Calculated properties

[PET-OMAD-S+D3(BJ) (machine-learned potential)] CuGa2AsTe2 in F222: unit-cell volume (Z = 4) = 589.8 Å³, volume per atom = 24.58 Å³
[MACE-MPA-0 (machine-learned potential)] Ti3Pd2Zn in No. 99 (remark: doubtful: it relaxed to a cell whose proportions differ from the given one's by over 8%): unit-cell volume (6 atoms) = 94.84 Å³, volume per atom = 15.81 Å³
[r²SCAN+rVV10] AgIn2AsTe2 in I-4m2: unit-cell volume (Z = 2) = 378.7 Å³
[DFT (PBE)] Mg4HfSnO8 in No. 10: unit-cell volume = 161.2 Å³, number of formula units Z = 1
[DFT (LDA)] GeBr2 (germanium dibromide) in No. 164: unit-cell volume = 81.27 Å³, number of formula units Z = 1, volume per atom = 27.09 Å³
[DFT (PBEsol)] NbNiAl in No. 216: unit-cell volume = 186.9 Å³, number of formula units Z = 4
[DFT (PBEsol)] PbAl2TiO6 in No. 123: unit-cell volume (10 atoms) = 99.59 Å³
[mBEEF] TiWGe in P4/nmm: unit-cell volume (6 atoms) = 89.98 Å³
[AM05] WC2 in No. 180: unit-cell volume = 77.66 Å³, number of formula units Z = 3
[DFT (PBE)] pyrite-type magnesium fluoride: unit-cell volume = 125.1 Å³, number of atoms in the cell = 12, volume per atom = 10.42 Å³
[DFT (PBE)] Sc3Cu2AuSi3 in No. 38: unit-cell volume (Z = 2) = 293.7 Å³
[DFT (r2SCAN)] Ti5Rh3 in No. 123: unit-cell volume (8 atoms) = 121.0 Å³
[DFT (LDA)] wurtzite zinc selenide: unit-cell volume = 87.30 Å³, number of formula units Z = 2
[r²SCAN+U] Ca2PbCuF8 in P-1: unit-cell volume = 169.4 Å³, number of atoms in the cell = 12, volume per atom = 14.12 Å³
[r²SCAN+D3(BJ)+SOC] Ta3Zr5 in P4/mmm: unit-cell volume = 164.9 Å³, number of formula units Z = 1
[HSE06+D3(BJ)] AsSeI in No. 11: unit-cell volume (Z = 2) = 169.7 Å³
[SevenNet-0 (machine-learned potential)] Ni2AuSn2 in No. 156: unit-cell volume (5 atoms) = 87.70 Å³
[CHGNet 0.3.0 (machine-learned potential)] InBi in P4/nmm (remark: doubtful: it relaxed to a cell whose proportions differ from the given one's by over 8%): unit-cell volume = 123.5 Å³, number of formula units Z = 2
[PET-MAD-S 1.6 (machine-learned potential)] PbGe8C in Cm: unit-cell volume = 446.6 Å³, number of formula units Z = 2, volume per atom = 22.33 Å³
[DFT (LDA)] InGaBAs3 in Imm2: unit-cell volume (Z = 2) = 244.4 Å³, volume per atom = 20.37 Å³
[DFT (r2SCAN)] Ca2BeSi2O7 in P-421m: unit-cell volume (Z = 2) = 273.8 Å³
[DFT (PBEsol)] Cu3In5Sn3Sb in No. 38: unit-cell volume (Z = 2) = 558.9 Å³
[DFT (PBEsol)] antifluorite sodium sulfide: unit-cell volume = 275.4 Å³, number of atoms in the cell = 12
[DFT (r2SCAN)] Zr3Pd3Ga2Te in P3m1: unit-cell volume = 183.2 Å³, number of atoms in the cell = 9
[DFT (r2SCAN)] La2SnTe3 in No. 115: unit-cell volume (6 atoms) = 193.0 Å³
[DFT (PBEsol)] LaZnPt4 in No. 65: unit-cell volume = 214.8 Å³, number of atoms in the cell = 12
[PET-OMAD-S (machine-learned potential)] SiGe in No. 164: unit-cell volume = 254.5 Å³, number of formula units Z = 6
[r²SCAN+rVV10] RuWO4N in No. 5: unit-cell volume = 613.2 Å³, number of formula units Z = 8
[DFT (PBEsol)] Ti4C3 in R-3m: unit-cell volume (hexagonal axes) = 259.3 Å³, number of formula units Z = 3, volume per atom = 12.35 Å³
[DFT (r2SCAN)] Cd4SnGe3N8 in No. 1: unit-cell volume (16 atoms) = 219.5 Å³, volume per atom = 13.72 Å³
[DFT (r2SCAN)] Ag2GeSeS2 in No. 36: unit-cell volume = 565.2 Å³, number of formula units Z = 4
[DFT (PBE)] Li2Pd in No. 191: unit-cell volume (3 atoms) = 42.27 Å³